LiMgCd6 (P-6m2) | DFT (r2SCAN) | energy above the hull (EAH): 0.0 meV atom⁻¹ | cohesive energy Ec: 1.35 eV/atom | DOS(EF): 0.26 per eV per atom | bare electronic specific heat coefficient γ: 4.88 mJ/(mol K²) | calculated density: 7.21 g/cm³
C15b ZrCu5 | DFT (r2SCAN) | vibrational entropy at 50 K: 17.4 J/(mol K) | vibrational entropy at 100 K: 65.4 J/(mol K) | vibrational entropy at 200 K: 146.4 J/(mol K) | vibrational entropy at 298 K: 201.0 J/(mol K) | vibrational entropy at 600 K: 302.4 J/(mol K) | vibrational entropy at 1000 K: 378.0 J/(mol K)
NbVFe2 (P4/mmm, No. 123) | PBEsol+DMFT | Sommerfeld coefficient: 14.088 mJ/(mol K²)
Tl2CdSiS4 (I-42m) | self-consistent phonons (a learned potential corrected by r²SCAN+rVV10, on DFT's structure as the potential relaxed it when warm) | vibrational entropy at 300 K from SCPH with an r2SCAN-corrected machine-learning potential: 309.6 J/(mol K) | vibrational free energy F_vib at T = 300 K (SCPH, r²SCAN-corrected ML potential): -35.6 meV atom⁻¹ | SCPH anharmonicity parameter σ at T = 300 K with an interatomic potential corrected to the r2SCAN+rVV10 level: 0.25
Ca2Cu4Ga5 (Immm) | DFT (r2SCAN) | energy above the hull (EAH): 87 meV atom⁻¹ | cohesive energy Ec: 3.37 eV/atom | DOS(EF): 0.31 per eV per atom | bare electronic specific heat coefficient γ: 8.0 mJ/(mol K²) | calculated density: 5.92 g/cm³
Nb2Pd9Cu (P4/mmm, No. 123) | DFT (r2SCAN) | energy above the hull (EAH): 5 meV atom⁻¹ | cohesive energy Ec: 4.82 eV/atom | DOS(EF): 0.30 per eV per atom | bare electronic specific heat coefficient γ: 8.4 mJ/(mol K²) | calculated density: 11.17 g/cm³
La3Ru4Ga4 (I-43m) | DFT (r2SCAN) | energy above the hull (EAH): 29 meV atom⁻¹ | cohesive energy Ec: 4.93 eV/atom | DOS(EF): 0.70 per eV per atom | bare electronic specific heat coefficient γ: 18.3 mJ/(mol K²) | calculated density: 8.01 g/cm³
YCo2CP (Cmcm, No. 63) | DFT (r2SCAN) | energy above the hull (EAH): 110 meV atom⁻¹ | cohesive energy Ec: 5.55 eV/atom | DOS(EF): 0.54 per eV per atom | bare electronic specific heat coefficient γ: 6.40 mJ/(mol K²) | calculated density: 6.61 g/cm³
Mg2Pd2In (Immm, No. 71) | DFT (r2SCAN) | energy above the hull (EAH): 61 meV atom⁻¹ | cohesive energy Ec: 3.36 eV/atom | DOS(EF): 0.33 per eV per atom | bare electronic specific heat coefficient γ: 3.90 mJ/(mol K²) | calculated density: 6.76 g/cm³
NiCu4, (110) slab, about 8 Å thick ({210} on the underlying cubic axes) | PBEsol+DMFT | Sommerfeld coefficient: 7.785 mJ/(mol K²)
Pt2Ga2Al (P-3m1) | DFT (r2SCAN) | energy above the hull (EAH): 29 meV atom⁻¹ | cohesive energy Ec: 4.92 eV/atom | DOS(EF): 0.18 per eV per atom | bare electronic specific heat coefficient γ: 2.10 mJ/(mol K²) | calculated density: 11.44 g/cm³ | DFT+SOC formation energy: -0.771 eV/atom
Ga5P4As (I-4m2, No. 119) | DFT-PBEsol | lowest zone-center optical phonon frequency (negative if imaginary): 57.98 1/cm | orientationally averaged electronic relative permittivity εr,∞: 11.18 | linear CTE α_avg (300 K): 4.462 ×10⁻⁶ K⁻¹ | Grüneisen parameter at 300 K: 0.624 | Cp(300 K): 221.7 J/(mol K) | third-law entropy at 298.15 K: 283.1 J/(mol K)
Mg3Rh2Ag3 (P-62m, No. 189) | DFT (r2SCAN) | energy above the hull (EAH): 115 meV atom⁻¹ | cohesive energy Ec: 3.29 eV/atom | DOS(EF): 0.32 per eV per atom | bare electronic specific heat coefficient γ: 6.08 mJ/(mol K²) | calculated density: 7.41 g/cm³
BaGa12O19 (P63mc) | DFT (r2SCAN) | vibrational entropy at 50 K: 26 J/(mol K) | vibrational entropy at 100 K: 118 J/(mol K) | vibrational entropy at 200 K: 352 J/(mol K) | vibrational entropy at 298 K: 563 J/(mol K) | vibrational entropy at 600 K: 1037 J/(mol K) | vibrational entropy at 1000 K: 1424 J/(mol K)
La2Zn2Sn (P4/mbm, No. 127) | DFT (r2SCAN) | energy above the hull (EAH): 77 meV atom⁻¹ | cohesive energy Ec: 3.37 eV/atom | DOS(EF): 0.51 per eV per atom | bare electronic specific heat coefficient γ: 6.00 mJ/(mol K²) | calculated density: 6.82 g/cm³ | DFT+SOC formation energy: -0.562 eV/atom
CoNi2Ge (P4/mmm) | PBEsol+DMFT | Sommerfeld coefficient: 26.820 mJ/(mol K²)
In-doped AuAl2 (In on 6/14 Al sites) | DFT (r2SCAN) | volume change vs. the unreacted elements: 4.57 % | formation enthalpy: -0.3635 eV/atom | energy relative to the lowest-energy decomposition products: 0.0465 eV/atom
HfP2 (Pnma, No. 62) | DFT (r2SCAN) | energy above the hull (EAH): 6 meV atom⁻¹ | cohesive energy Ec: 5.39 eV/atom | DOS(EF): 0.11 per eV per atom | bare electronic specific heat coefficient γ: 0.81 mJ/(mol K²) | calculated density: 8.11 g/cm³ | DFT+SOC formation energy: -1.009 eV/atom; vs lab value: density 8.165 g/cm³ (X-ray)
Ca2Ir3ZnAl4 (P-4m2) | DFT (r2SCAN) | energy above the hull (EAH): 96 meV atom⁻¹ | cohesive energy Ec: 4.83 eV/atom | DOS(EF): 0.45 per eV per atom | bare electronic specific heat coefficient γ: 10.6 mJ/(mol K²) | calculated density: 7.59 g/cm³ | DFT+SOC formation energy: -0.675 eV/atom
CdZnO2 (Pna21, No. 33) | DFT (r2SCAN) | CV at 50 K: 22.0 J/(mol K) | CV at 100 K: 41.6 J/(mol K) | CV at 200 K: 68.8 J/(mol K) | CV at 298 K: 82.4 J/(mol K) | CV at 600 K: 94.8 J/(mol K) | CV at 1000 K: 98.0 J/(mol K)
BaAu3Sn4 (P4/mmm, No. 123) | DFT (r2SCAN) | energy above the hull (EAH): 37 meV atom⁻¹ | cohesive energy Ec: 3.57 eV/atom | DOS(EF): 0.37 per eV per atom | bare electronic specific heat coefficient γ: 6.96 mJ/(mol K²) | calculated density: 9.68 g/cm³ | DFT+SOC formation energy: -0.411 eV/atom
Ti5MnAl2 (I4/mmm) | DFT (r2SCAN) | energy above the hull (EAH): 106 meV atom⁻¹ | cohesive energy Ec: 4.46 eV/atom | DOS(EF): 0.48 per eV per atom | bare electronic specific heat coefficient γ: 9.04 mJ/(mol K²) | calculated density: 4.58 g/cm³
YZrGa3 (Cmcm) | DFT (r2SCAN) | energy above the hull (EAH): 28 meV atom⁻¹ | cohesive energy Ec: 4.39 eV/atom | DOS(EF): 0.39 per eV per atom | bare electronic specific heat coefficient γ: 4.60 mJ/(mol K²) | calculated density: 6.43 g/cm³
Si0.17B0.37N0.31H0.15 glass (density 2.636 g/cm³) | r²SCAN+rVV10 (remark: a learned potential made the glass) | phonon entropy at 300 K: 0.945 k_B per atom | zero point energy EZP: 145 meV atom⁻¹
Sr3Pd4Zn2 (C2/m) | DFT (r2SCAN) | energy above the hull (EAH): 9 meV atom⁻¹ | cohesive energy Ec: 3.37 eV/atom | DOS(EF): 0.43 per eV per atom | bare electronic specific heat coefficient γ: 9.09 mJ/(mol K²) | calculated density: 6.57 g/cm³
Ti8Ir2Ga(110) surface (C2/m, No. 12), 4.1 Å film | PBEsol+DMFT | Sommerfeld coefficient: 40.34 mJ/(mol K²)
SrLa2O4 (Fd-3m, No. 227) | DFT (r2SCAN) | CV at 50 K: 34.3 J/(mol K) | CV at 100 K: 81.2 J/(mol K) | CV at 200 K: 133.7 J/(mol K) | CV at 298 K: 153.3 J/(mol K) | CV at 600 K: 168.7 J/(mol K) | CV at 1000 K: 172.2 J/(mol K)
FePd8Al2 (C2/m, No. 12) | DFT (r2SCAN) | energy above the hull (EAH): 35 meV atom⁻¹ | cohesive energy Ec: 4.55 eV/atom | DOS(EF): 0.46 per eV per atom | bare electronic specific heat coefficient γ: 12.0 mJ/(mol K²) | calculated density: 10 g/cm³
antifluorite K2Se (Fm-3m, No. 225) | DFT-PBEsol | linear CTE α_avg (300 K): 27.44 ×10⁻⁶ K⁻¹ | Grüneisen parameter at 300 K: 1.309 | Cp(300 K): 75.60 J/(mol K) | third-law entropy at 298.15 K: 133.02 J/(mol K)
SrLa3O4Se3 (Amm2, No. 38) | DFT (r2SCAN) | energy above the hull (EAH): 46 meV atom⁻¹ | cohesive energy Ec: 5.85 eV/atom | DOS(EF): 0.15 per eV per atom | bare electronic specific heat coefficient γ: 3.7 mJ/(mol K²) | calculated density: 5.62 g/cm³
AuV2O6 (P-1) | r²SCAN+U | vibrational entropy at 50 K: 18.9 J/(mol K) | vibrational entropy at 100 K: 54.0 J/(mol K) | vibrational entropy at 200 K: 126.0 J/(mol K) | vibrational entropy at 298 K: 185.4 J/(mol K) | vibrational entropy at 600 K: 316.8 J/(mol K) | vibrational entropy at 1000 K: 424.8 J/(mol K)
Y2PtTe (R-3m, No. 166) | r²SCAN+rVV10 | energy above the hull (EAH): 64 meV atom⁻¹ | cohesive energy Ec: 5.74 eV/atom | DOS(EF): 0.59 per eV per atom | bare electronic specific heat coefficient γ: 5.52 mJ/(mol K²) | calculated density: 7.77 g/cm³ | DFT+SOC formation energy: -1.400 eV/atom